CuInSi2As4 in I-4
functional: the Wannier-Mott model (on r²SCAN's masses and permittivity)
Wannier exciton Bohr radius a_X: 110.2 Å
exciton binding energy in the hydrogenic Wannier model: 0.005 eV

Ru2IrNi in P-6m2
functional: LDA
near-Fermi-level density of states (DOS, window half-width ≈ 0.2 eV): 1.005 states/eV per atom
avg. Fermi velocity v_F: 4.140 10⁵ m/s

CsLaCdTe3 in R3m
functional: HSE06
theoretical energy gap: 2.0 eV

TlNiO3 in R3
functional: r2SCAN
net magnetic moment μ: 0.0 Bohr magnetons per atom

AlB5N6 in Cm, freestanding sheet, layer number N = 1
functional: rev-vdW-DF2
cleavage energy E_cl: 0.5 J m-2

Ca2Pb in Pnma
functional: r2SCAN
theoretical density: 4.88 g/cm3
formation energy ΔE_cp relative to the most competing phases: -98 meV per atom
cohesive energy: 3.05 eV per atom

CaPb in P4/mmm
functional: PET-OMAD-S (machine-learned potential)
elastic Debye temperature θ_D: 173.1 K

Tm3Sc3S8 in R-3m
functional: PBE
bulk modulus B_0: 88 GPa